DFT results

Compound & Space group & Case & Theory & Result \\
\hline
LaMg11Ag & C2/m & (110) surface, top layer Mg, then Mg and Mg3Ag and, on the other side, top layer LaMg4, then Mg & DFT-r2SCAN & mean surface energy γ 0.85 J m⁻²; average tensile surface stress (τ11 + τ22)/2 0.4 N/m \\
Y3Mg3AgAu2 & P-62m & (0001) surface, ending in Mg3Au2 over Y3Ag and, on the other side, ending in Y3Ag over Mg3Au2 & DFT-r2SCAN & mean surface energy γ 1.11 J m⁻²; average tensile surface stress (τ11 + τ22)/2 1.0 N/m \\
YbAg & Pm-3m & (100) surface, ending in Yb over Ag and, on the other side, ending in Ag over Yb & DFT-r2SCAN & mean surface energy γ 1.00 J m⁻²; average tensile surface stress (τ11 + τ22)/2 0.5 N/m \\
Nb3Ga2 & P4/mbm & (211) surface, top layer Nb, then Nb and 2 Ga and, on the other side, top layer Nb, then 2 Ga & DFT-r2SCAN & mean surface energy γ 2.29 J m⁻²; average tensile surface stress (τ11 + τ22)/2 2.3 N/m \\
Hf2MnFe3 & R-3m & (01-12) surface, top layer half a layer of Hf, then MnFe and, on the other side, top layer half a layer of Hf, then 2 Fe & DFT-r2SCAN & mean surface energy γ 2.61 J m⁻²; average tensile surface stress (τ11 + τ22)/2 1.1 N/m \\
W2Se3S & P-6m2 & (0001) surface, top layer S, then W and, on the other side, top layer Se, then W, Se, Se, W, Se and Se & r²SCAN+rVV10 & mean surface energy γ 0.20 J m⁻²; cleavage energy 24.5 meV/Å^2; average tensile surface stress (τ11 + τ22)/2 0.0 N/m \\
AuBe12 & I4/mmm & (100) surface, ending in Be over Be and 4 Be and, on the other side, ending in AuBe4 over Be & DFT-r2SCAN & mean surface energy γ 1.17 J m⁻²; average tensile surface stress (τ11 + τ22)/2 3.9 N/m \\
Ca3Ni7B2 & R-3m & (01-12) surface, top layer half a layer of Ni, then CaNi and, on the other side, top layer half a layer of Ni, then Ca & DFT-r2SCAN & mean surface energy γ 1.69 J m⁻²; average tensile surface stress (τ11 + τ22)/2 1.4 N/m \\
Mg5In5Ga2 & C2/m & (001) surface, top layer Mg2In, then InGa2 and, on the other side, top layer MgIn2, then Mg2In & DFT-r2SCAN & mean surface energy γ 0.64 J m⁻²; average tensile surface stress (τ11 + τ22)/2 1.5 N/m \\
Sr4Ca3Mg & P4/mmm & (101) surface, top layer Sr, then Sr and, on the other side, top layer Ca, then Ca & DFT-r2SCAN & mean surface energy γ 0.52 J m⁻²; average tensile surface stress (τ11 + τ22)/2 0.2 N/m \\
Sc6Zr2N & C2/c & (110) surface, top layer half a layer of Sc, then Sc and Sc and, on the other side, top layer half a layer of Sc, then Sc2N & DFT-r2SCAN & mean surface energy γ 1.50 J m⁻²; average tensile surface stress (τ11 + τ22)/2 1.0 N/m \\
Nb3Te & Pm-3n & (111) surface, ending in 3 Nb over Te and, on the other side, ending in Te over 3 Nb & DFT-r2SCAN & mean surface energy γ 1.87 J m⁻²; average tensile surface stress (τ11 + τ22)/2 1.8 N/m \\
Mg2Sn2As3P & C2 & (001) surface, ending in Mg over As and, on the other side, ending in As over Mg & r²SCAN+rVV10 & mean surface energy γ 0.99 J m⁻²; average tensile surface stress (τ11 + τ22)/2 1.8 N/m \\
Sr2YbReO6 & Fm-3m & (111) surface, ending in SrO3 over Re and, on the other side, ending in Yb over SrO3 & DFT-r2SCAN & mean surface energy γ 1.25 J m⁻²; average tensile surface stress (τ11 + τ22)/2 1.9 N/m \\
Dy2Co7B3 & P6/mmm & (10-10) surface, top layer Dy4Co4, then CoB3 and, on the other side, top layer CoB3, then 8 Co & DFT-r2SCAN & mean surface energy γ 2.41 J m⁻²; average tensile surface stress (τ11 + τ22)/2 1.3 N/m \\
Cu2HgGeTeSe3 & Cm & (110) surface, top layer Hg, then Te and, on the other side, top layer Se, then Cu & r²SCAN+rVV10 & mean surface energy γ 0.58 J m⁻²; average tensile surface stress (τ11 + τ22)/2 0.9 N/m \\
BaRu4Sb12 & Im-3 & (211) surface, ending in Sb over BaRu2 and, on the other side, ending in Sb over Sb and Sb & DFT-r2SCAN & mean surface energy γ 1.11 J m⁻²; average tensile surface stress (τ11 + τ22)/2 0.3 N/m \\
Ga2GeS & I-42d & (101) surface, top layer half a layer of Ga, then Ge, Ga and Ge and, on the other side, top layer half a layer of Ga, then S, Ga and S & DFT-r2SCAN & mean surface energy γ 0.78 J m⁻²; average tensile surface stress (τ11 + τ22)/2 1.0 N/m \\
EuMn2As2 & P-3m1 & (10-11) surface, top layer Mn, then As & DFT-r2SCAN & mean surface energy γ 0.64 J m⁻²; average tensile surface stress (τ11 + τ22)/2 0.0 N/m \\
Nd2Zn5Sn & Cmcm & (010) surface, top layer Sn, then 2 Nd and, on the other side, top layer Zn, then 2 Zn & DFT-r2SCAN & mean surface energy γ 1.06 J m⁻²; average tensile surface stress (τ11 + τ22)/2 0.7 N/m \\
Zr2GaC & R-3m & (10-11) surface, top layer Ga, then Zr and, on the other side, top layer Zr, then C & DFT-r2SCAN & mean surface energy γ 2.12 J m⁻²; average tensile surface stress (τ11 + τ22)/2 0.7 N/m \\
Y10Ge3Sb3 & P-62m & (10-11) surface, top layer 2 Y, then Ge and, on the other side, top layer Sb, then Y & DFT-r2SCAN & mean surface energy γ 1.16 J m⁻²; average tensile surface stress (τ11 + τ22)/2 1.3 N/m \\
BaGe2P2 & P42mc & (001) surface, top layer half a layer of Ba, then 2 Ge and, on the other side, top layer half a layer of Ba, then Ba and 2 Ge & DFT-r2SCAN & mean surface energy γ 0.86 J m⁻²; average tensile surface stress (τ11 + τ22)/2 -0.2 N/m \\
Co3Al2Si & P4/mmm & (001) surface, top layer Co, then Si and, on the other side, top layer Al, then Co & DFT-r2SCAN & mean surface energy γ 2.59 J m⁻²; average tensile surface stress (τ11 + τ22)/2 1.3 N/m \\
In7AlP8 & F-43m & (110) surface, top layer P, then In4P2 and, on the other side, top layer In3AlP4, then P & r²SCAN+rVV10 & mean surface energy γ 0.87 J m⁻²; average tensile surface stress (τ11 + τ22)/2 0.5 N/m \\
YZr3N4 & Cmmm & (010) surface, top layer YZrN2, then Zr2N2 and, on the other side, top layer Zr2N2, then YZrN2 & DFT-r2SCAN & mean surface energy γ 1.47 J m⁻²; average tensile surface stress (τ11 + τ22)/2 2.9 N/m \\